Computed values

r2SCAN+D3(BJ) predicts that Hf₂S₄SeTe₃Zr₂ in #6 has an average bond length from S to its 3 closest atoms of 2.556 angstrom and an average bond length from Se to its 3 closest atoms of 2.669 angstrom.